First-principles data

Formula; Space group; Functional; Remark; Magnetic moment per formula unit [μB]
BaAgCrTeO6; R3; DFT (r2SCAN); -; 3.0
tetragonal SrZrCo2; P4/mmm; hybrid DFT (HSE06); another spin order may be lower; 2.16
monoclinic Na3LiBe2F8; C2/c; DFT (r2SCAN); -; 0.00
monoclinic Zn2P2Se6; C2/m; HSE06+D3; -; 0.00